First-principles data

Boltzmann equation in PBEsol gives HfSnO4 (Cmmm) (temperature: 300, grain: 20) a mean lattice thermal conductivity at 300 K by the Boltzmann equation in PBEsol of 28.79 W/(m K), a lattice thermal conductivity in its worst direction at 300 K by the Boltzmann equation in PBEsol of 22.31 W/(m K), a ratio of the best direction's lattice thermal conductivity to the worst's at 300 K by the Boltzmann equation in PBEsol of 1.83, a mean width of the phonons, as a share of their frequency, at 300 K by the Boltzmann equation in PBEsol of 1.20 %, a share of the lattice thermal conductivity that is tunnelling between modes at 300 K by the Boltzmann equation in PBEsol of 1.00 % and a mean lattice thermal conductivity in grains of 20 nm at 300 K by the Boltzmann equation in PBEsol of 8.84 W/(m K).